{"compound": "Na2CeUS4", "space_group": "P2/m", "method": "DFT (r2SCAN)", "S 3p electron count per atom (filled states)": 4.8, "S 3p-band center vs. VBM (occupied states) [eV]": -3.81}
{"compound": "Sm3Ru2Ge4", "space_group": "C2/m", "method": "DFT (r2SCAN)", "Sm 5d electron count per atom (filled states)": 2.2, "barycentre of the filled part of the Sm 5d band referenced to the Fermi energy [eV]": -2.42, "Ru 4d electron count per atom (filled states)": 7.4, "barycentre of the filled part of the Ru 4d band referenced to the Fermi energy [eV]": -2.35, "Ge 4s electron count per atom (filled states)": 1.4, "barycentre of the filled part of the Ge 4s band referenced to the Fermi energy [eV]": -8.84}
{"compound": "Mo6GaGe", "space_group": "Pm-3", "method": "DFT (r2SCAN)", "Ge 4s electron count per atom (filled states)": 1.2, "barycentre of the filled part of the Ge 4s band referenced to the Fermi energy [eV]": -10.27, "Ge 4p electron count per atom (filled states)": 2.8, "barycentre of the filled part of the Ge 4p band referenced to the Fermi energy [eV]": -4.39}
{"compound": "WZrSr₂O₆", "space_group": "P1̄, no. 2", "method": "r²SCAN+U", "Zr 4d electron count per atom (filled states)": 1.9, "Zr 4d-band center vs. VBM (occupied states) [eV]": -5.13, "W 5d electron count per atom (filled states)": 3.6, "W 5d-band center vs. VBM (occupied states) [eV]": -4.16, "O 2p electron count per atom (filled states)": 5.1, "O 2p-band center vs. VBM (occupied states) [eV]": -4.25}
{"compound": "Zr₈O₃N₂", "space_group": "C2/m, no. 12", "method": "DFT (r2SCAN)", "Zr 4d electron count per atom (filled states)": 2.7, "barycentre of the filled part of the Zr 4d band referenced to the Fermi energy [eV]": -2.35, "O 2p electron count per atom (filled states)": 4.9, "barycentre of the filled part of the O 2p band referenced to the Fermi energy [eV]": -6.82, "N 2p electron count per atom (filled states)": 4.0, "barycentre of the filled part of the N 2p band referenced to the Fermi energy [eV]": -4.97}
{"compound": "YbLi₂GeO₂S₂", "space_group": "C2, no. 5", "method": "DFT (r2SCAN)", "Ge 4p electron count per atom (filled states)": 1.2, "Ge 4p-band center vs. VBM (occupied states) [eV]": -7.12, "O 2p electron count per atom (filled states)": 5.1, "O 2p-band center vs. VBM (occupied states) [eV]": -6.10, "S 3p electron count per atom (filled states)": 4.8, "S 3p-band center vs. VBM (occupied states) [eV]": -4.88}
{"compound": "GaAg₂Ca₂", "space_group": "C2/m, no. 12", "method": "DFT (r2SCAN)", "Ag 4d electron count per atom (filled states)": 9.8, "barycentre of the filled part of the Ag 4d band referenced to the Fermi energy [eV]": -5.15, "Ga 4s electron count per atom (filled states)": 1.6, "barycentre of the filled part of the Ga 4s band referenced to the Fermi energy [eV]": -6.16, "Ga 4p electron count per atom (filled states)": 3.0, "barycentre of the filled part of the Ga 4p band referenced to the Fermi energy [eV]": -2.09}
{"compound": "Ag₂KRbBr₄", "space_group": "I222, no. 23", "method": "r²SCAN+rVV10", "Br 4p electron count per atom (filled states)": 5.6, "Br 4p-band center vs. VBM (occupied states) [eV]": -2.43}
{"compound": "BaSrSi", "space_group": "P4/nmm", "method": "DFT (r2SCAN)", "Ba 5p electron count per atom (filled states)": 6.0, "Ba 5p-band center vs. VBM (occupied states) [eV]": -14.27, "Si 3p electron count per atom (filled states)": 4.3, "Si 3p-band center vs. VBM (occupied states) [eV]": -0.99}
{"compound": "Ga₃Ru₄W", "space_group": "R3̄m, no. 166", "method": "DFT (r2SCAN)", "Ga 4p electron count per atom (filled states)": 2.1, "barycentre of the filled part of the Ga 4p band referenced to the Fermi energy [eV]": -4.18}
{"compound": "FrKN4", "space_group": "I41/amd", "method": "DFT (r2SCAN)", "K 3p electron count per atom (filled states)": 6.0, "barycentre of the filled part of the K 3p band referenced to the Fermi energy [eV]": -15.36, "N 2p electron count per atom (filled states)": 3.4, "barycentre of the filled part of the N 2p band referenced to the Fermi energy [eV]": -7.60}
{"compound": "NbIr7", "space_group": "Fm-3m", "method": "DFT (r2SCAN)", "Nb 4d electron count per atom (filled states)": 4.1, "barycentre of the filled part of the Nb 4d band referenced to the Fermi energy [eV]": -3.92, "Ir 5d electron count per atom (filled states)": 7.8, "barycentre of the filled part of the Ir 5d band referenced to the Fermi energy [eV]": -3.84}
{"compound": "AgCuSbO4", "space_group": "Imma", "method": "r²SCAN+U", "Ag 4d electron count per atom (filled states)": 9.9, "Ag 4d-band center vs. VBM (occupied states) [eV]": -1.49, "Cu 3d electron count per atom (filled states)": 9.2, "Cu 3d-band center vs. VBM (occupied states) [eV]": -4.01, "Sb 5s electron count per atom (filled states)": 0.8, "Sb 5s-band center vs. VBM (occupied states) [eV]": -9.18}
{"compound": "Ga₄Pt₆Y", "space_group": "P6̄m2, no. 187", "method": "DFT (r2SCAN)", "Ga 4p electron count per atom (filled states)": 2.2, "barycentre of the filled part of the Ga 4p band referenced to the Fermi energy [eV]": -4.33}
{"compound": "AlGa₃Ba₂", "space_group": "Fmmm, no. 69", "method": "DFT (r2SCAN)", "Al 3p electron count per atom (filled states)": 2.5, "barycentre of the filled part of the Al 3p band referenced to the Fermi energy [eV]": -2.00}
{"compound": "Sn₂Fe₃Ge", "space_group": "P6/mmm, no. 191", "method": "DFT (r2SCAN)", "Fe 3d electron count per atom (filled states)": 6.8, "barycentre of the filled part of the Fe 3d band referenced to the Fermi energy [eV]": -2.87, "Sn 5s electron count per atom (filled states)": 1.4, "barycentre of the filled part of the Sn 5s band referenced to the Fermi energy [eV]": -8.23, "Sn 5p electron count per atom (filled states)": 2.8, "barycentre of the filled part of the Sn 5p band referenced to the Fermi energy [eV]": -4.01}